Calculated properties

crystal  symmetry  case  theory  ε_⊥ (normal to the (0001) plane) [%]
CaIrO3  P6322  +1% (0001) biaxial strain  r²SCAN  -0.547
CaO2Sr  R-3m  +1% (0001) biaxial strain  HSE06  -0.557
SnCd4Se4Te  R3m  +0.8% biaxial strain in the (0001) plane  r²SCAN  -0.735
Ba2BiO6Sc  R-3  -1% (0001) biaxial strain  GGA-PBEsol  0.719
Ba3Mn2FeO9  P3m1  +0.75% biaxial strain in the (0001) plane  r²SCAN  -0.183
Ba3HfO9Sc2  P-3m1  +1% (0001) biaxial strain  r²SCAN  -0.821
TlSnSbBr6  P312  -2.4% biaxial strain in the (0001) plane  HSE06  3.968